Simulation summary

When keatite (SiO2) (P43212) (-0.75% uniaxial strain along [001]) is calculated with CHGNet 0.3.0 (machine-learned potential), the energy difference ΔE with respect to the unstrained lattice is 0.086 meV/atom and the uniaxial normal stress (compression negative) is -0.239 GPa.

When rhombohedral Sr2PtAl (#160) (+2% uniaxial strain parallel to [11-20]) is calculated with BEEF-vdW (remark: doubtful), the energy difference ΔE with respect to the unstrained lattice is 1.198 meV/atom.

We ran DFT (LDA) on MgSnO2 (I4mm) (+0.5% biaxial strain in the (100) plane) and found that its energy difference ΔE with respect to the unstrained lattice is 0.080 meV/atom and its ⟨σ_∥⟩ (tension positive) is 0.268 GPa.

When rhombohedral PbSnTe2 (#160) (-2.4% uniaxial strain parallel to [1-100]) is calculated with DFT (LDA), the energy difference ΔE with respect to the unstrained lattice is 2.331 meV/atom and the uniaxial normal stress (compression negative) is -0.931 GPa.

We ran r2SCAN+SOC on trigonal Al3B3As4Sb2 (#156) ((0001) plane strained biaxially by +1.5%, remaining dimensions unchanged) and found that its energy difference ΔE with respect to the unstrained lattice is 5.286 meV/atom and its ⟨σ_∥⟩ (tension positive) is 2.728 GPa.

We ran WC on B3 BeTe (biaxial ε_∥ = +1.2%, (110) plane) and found that its energy difference ΔE with respect to the unstrained lattice is 2.552 meV/atom and its ⟨σ_∥⟩ (tension positive) is 1.576 GPa.

When rhombohedral ordered ZnSn0.5Si0.5O3 (#146) (biaxial ε_∥ = +1.2%, (11-20) plane) is calculated with DFT (r2SCAN), the energy difference ΔE with respect to the unstrained lattice is 3.303 meV/atom and the ⟨σ_∥⟩ (tension positive) is 4.428 GPa.

When trigonal RbFeGaF6 (#149) ([0001], [1-100] shear strain component = +3.6%) is calculated with DFT (r2SCAN) (remark: doubtful: the cells may differ in a second way, such as a distortion that only some of them made, so their differences needn't come from the stated change), the energy difference ΔE with respect to the unstrained lattice is 0.207 meV/atom.

When tetragonal Nb4VRh5 (#123) (biaxial ε_∥ = +1.5%, (001) plane) is calculated with DFT (r2SCAN) (remark: doubtful), the energy difference ΔE with respect to the unstrained lattice is 7.470 meV/atom.

We ran MACE-MPA-0 (machine-learned potential) on triclinic Co4FePtNi12 (#2) (+2% uniaxial strain parallel to [100]) and found that its energy difference ΔE with respect to the unstrained lattice is 3.768 meV/atom and its uniaxial normal stress (compression negative) is 5.317 GPa.

When Ta (Im-3m) (+2.4% uniaxial strain along [111], other dimensions held) is calculated with PET-OMat-S (machine-learned potential), the energy difference ΔE with respect to the unstrained lattice is 7.530 meV/atom and the uniaxial normal stress (compression negative) is 5.447 GPa.

When TaWN2 (P-6m2) (-3.6% biaxial strain in the (0001) plane, other dimensions held) is calculated with PET-OMat-S (machine-learned potential), the energy difference ΔE with respect to the unstrained lattice is 72.27 meV/atom and the ⟨σ_∥⟩ (tension positive) is -32.61 GPa.